{"formula": "FePtO4", "sg": "I41md, tetragonal", "xc": "r²SCAN+U", "net magnetization [T]": 0.18, "degree of spin polarisation at the Fermi energy [%]": -84}
{"formula": "Tl2PuF6", "sg": "P42/mnm, tetragonal", "xc": "r²SCAN", "net magnetization [T]": 0.23}
{"formula": "La2ScZnO", "sg": "P4/mmm, tetragonal", "xc": "r²SCAN", "net magnetization [T]": 0.086, "degree of spin polarisation at the Fermi energy [%]": 11}
{"formula": "Pd13Au3", "sg": "Amm2, orthorhombic", "xc": "r²SCAN", "net magnetization [T]": 0.19, "degree of spin polarisation at the Fermi energy [%]": -61}
{"formula": "C32H36Al2Cl2CrN2S2", "sg": "P-1, triclinic", "xc": "r²SCAN+rVV10", "net magnetization [T]": 0.059}
{"formula": "Ag4CuCl7", "sg": "Cm", "xc": "r²SCAN+rVV10", "net magnetization [T]": 0.068, "degree of spin polarisation at the Fermi energy [%]": -44}
{"formula": "K2TlNpCl6", "sg": "P21/c", "xc": "r²SCAN+rVV10", "net magnetization [T]": 0.15}
{"formula": "Rb4MnPu3S8", "sg": "R-3m", "xc": "r²SCAN+rVV10", "net magnetization [T]": 0.24, "degree of spin polarisation at the Fermi energy [%]": 100}
{"formula": "B2 TiIr", "xc": "r²SCAN", "net magnetization [T]": 0.28, "degree of spin polarisation at the Fermi energy [%]": 59}
{"formula": "Y2Bi", "sg": "I4/mmm", "xc": "r²SCAN+rVV10", "net magnetization [T]": 0.16, "degree of spin polarisation at the Fermi energy [%]": -7}
{"formula": "NaPtTeO6", "sg": "P-31c, trigonal", "xc": "r²SCAN", "net magnetization [T]": 0.099, "degree of spin polarisation at the Fermi energy [%]": -100}
{"formula": "La5ZnSi3", "sg": "P-62m", "xc": "r²SCAN", "net magnetization [T]": 0.089, "degree of spin polarisation at the Fermi energy [%]": 13}